Calculated properties

With HSE06 hybrid DFT, we obtain for BaAsS2 [C2] a computed minimum direct energy gap of 2.59 eV and a computed band gap in the presence of spin-orbit coupling of 2.11 eV.

With HSE06 hybrid DFT, we obtain for NaCaAsO4 [Cmcm, No. 63] a computed minimum direct energy gap of 5.50 eV.

Calculations on CsRbS [P4/nmm] with HSE06 hybrid DFT yield a computed minimum direct energy gap of 2.98 eV and a computed band gap in the presence of spin-orbit coupling of 2.95 eV.

With r2SCAN meta-GGA, we obtain for AcZn2PN4 [I-42m, No. 121] a computed minimum direct energy gap of 2.21 eV and a computed band gap in the presence of spin-orbit coupling of 1.84 eV.

With HSE06 hybrid DFT, we obtain for delta′-SrSiO3 [P21/c, No. 14] a computed minimum direct energy gap of 6.53 eV and a computed band gap in the presence of spin-orbit coupling of 6.51 eV.

With HSE06 hybrid DFT, we obtain for CdGaAl3Sb4Se [R3m, No. 160] a computed minimum direct energy gap of 1.32 eV.

Calculations on La2WO6 [Pbca, No. 61] with HSE06 hybrid DFT yield a computed minimum direct energy gap of 4.39 eV, a computed band gap in the presence of spin-orbit coupling of 4.36 eV and a computed minimum direct band gap with spin-orbit coupling of 4.36 eV.

Calculations on BaCr4Sb2O12 [I4/m, No. 87] with HSE06 hybrid DFT yield a computed minimum direct energy gap of 4.74 eV and a computed band gap in the presence of spin-orbit coupling of 4.67 eV.

Calculations on La2MgMoO6 [P-1, No. 2] with HSE06 hybrid DFT yield a computed minimum direct energy gap of 1.83 eV and a computed band gap in the presence of spin-orbit coupling of 1.79 eV.

With r2SCAN+rVV10, we obtain for C12H14BrCuN2 [P-1, No. 2] a computed minimum direct energy gap of 1.74 eV.

With HSE06 hybrid DFT, we obtain for Ba3Hf2S7 [Cmmm] a computed minimum direct energy gap of 1.51 eV, a computed band gap in the presence of spin-orbit coupling of 1.41 eV and a computed minimum direct band gap with spin-orbit coupling of 1.45 eV.

With r2SCAN+U+rVV10, we obtain for CoO2 [C2/m, No. 12] a computed minimum direct energy gap of 1.84 eV.

Calculations on Sr3WN4 [C2/c] with HSE06 hybrid DFT yield a computed minimum direct energy gap of 3.05 eV, a computed band gap in the presence of spin-orbit coupling of 3.05 eV and a computed minimum direct band gap with spin-orbit coupling of 3.05 eV.

Calculations on Rb3KCaCl6 [R-3c, No. 167] with r2SCAN+rVV10 yield a computed minimum direct energy gap of 5.78 eV.

With HSE06 hybrid DFT, we obtain for ferruccite (NaBF4) a computed minimum direct energy gap of 10.80 eV and a computed band gap in the presence of spin-orbit coupling of 10.54 eV.

Calculations on RbAgThCl6 [P-31c] with HSE06 hybrid DFT yield a computed minimum direct energy gap of 5.30 eV, a computed band gap in the presence of spin-orbit coupling of 5.26 eV and a computed minimum direct band gap with spin-orbit coupling of 5.27 eV.

Calculations on Fr4NaBr5 [I4, No. 79] with r2SCAN+rVV10 yield a computed minimum direct energy gap of 4.24 eV, a computed band gap in the presence of spin-orbit coupling of 4.03 eV and a computed minimum direct band gap with spin-orbit coupling of 4.07 eV.

Calculations on Tl2OsCl6 [C2/m, No. 12] with HSE06 hybrid DFT yield a computed minimum direct energy gap of 1.47 eV.

With GW (G0W0@r2SCAN), we obtain for BaSrNF [R3m, No. 160] a computed minimum direct energy gap of 3.13 eV, a Z(VBM) of 0.72, a QP weight at the CBM of 0.81, a computed band gap in the presence of spin-orbit coupling of 2.93 eV and a computed minimum direct band gap with spin-orbit coupling of 3.12 eV.

Calculations on weberite-type La3TaO7 with HSE06 hybrid DFT yield a computed minimum direct energy gap of 5.21 eV, a ρ of 7.16 g/cm^3 and a formation energy ΔEcp relative to the most competing phases of -44 meV per atom. Experiment gives it a band gap of 4.6 eV (orthorhombic weberite).

With r2SCAN+rVV10, we obtain for Y6RuI10 [P-1, No. 2] a computed minimum direct energy gap of 0.35 eV and a computed band gap in the presence of spin-orbit coupling of 0.29 eV.

With HSE06 hybrid DFT, we obtain for Eu2Mg(BO3)2 [C2/m] a computed minimum direct energy gap of 2.66 eV.

With HSE06 hybrid DFT, we obtain for KNaS [Pnma, No. 62] a computed minimum direct energy gap of 3.70 eV.

Calculations on Cs3Ca2HgF9 [P-3m1, No. 164] with HSE06 hybrid DFT yield a computed minimum direct energy gap of 5.84 eV, a computed band gap in the presence of spin-orbit coupling of 5.68 eV and a computed minimum direct band gap with spin-orbit coupling of 5.73 eV.

Calculations on RbAu [F-43m] with HSE06+D3 yield a computed minimum direct energy gap of 3.40 eV, a computed band gap in the presence of spin-orbit coupling of 3.33 eV, a ρ of 4.18 g/cm^3 and a formation energy ΔEcp relative to the most competing phases of 334 meV per atom. As measured, RbAu (CsCl type, Pm-3m) has a density of 6.78 g/cm³.

With HSE06 hybrid DFT, we obtain for Pb3O4 [Pbam, No. 55] a computed minimum direct energy gap of 2.57 eV, a computed band gap in the presence of spin-orbit coupling of 1.82 eV and a computed minimum direct band gap with spin-orbit coupling of 2.54 eV. In experiments on Pb3O4 (red lead, P42/mbc), the band gap is 2.25 eV.

Calculations on C24H16Au2N8Pt [P-1, No. 2] with r2SCAN+rVV10 yield a computed minimum direct energy gap of 1.91 eV and a computed band gap in the presence of spin-orbit coupling of 1.76 eV.

With HSE06 hybrid DFT, we obtain for CsYBe2Br8 [R-3, No. 148] a computed minimum direct energy gap of 4.45 eV, a computed band gap in the presence of spin-orbit coupling of 4.28 eV and a computed minimum direct band gap with spin-orbit coupling of 4.42 eV.

Calculations on Fe3OF5 [Cmmm] with HSE06 hybrid DFT yield a computed minimum direct energy gap of 1.59 eV.

Calculations on Mg2ZnSe2S [Cmc21, No. 36] with HSE06 hybrid DFT yield a computed minimum direct energy gap of 3.56 eV and a computed band gap in the presence of spin-orbit coupling of 3.47 eV.

With r2SCAN meta-GGA, we obtain for Ca2ZrTiO6 [P21/c, No. 14] a computed minimum direct energy gap of 3.44 eV.

Calculations on C8H24N2O4S [P42/nmc] with HSE06 hybrid DFT yield a computed minimum direct energy gap of 5.86 eV and a computed band gap in the presence of spin-orbit coupling of 5.86 eV.